First-principles data

crystal & space group & functional & result \\
\hline
SrO(100) (Fm-3m) covered by VH2(111) (Fm-3m) & - & r2SCAN+rVV10 & shortest nearest-neighbour distance across the interface 2.00 Å; interfacial dipole 2.80 eV \\
TeOF2 & Pnna & r2SCAN+rVV10 & EFG Vzz (F) 11.5 ×10²¹ V/m²; electric field gradient asymmetry η at the fluorine nucleus 0.26 \\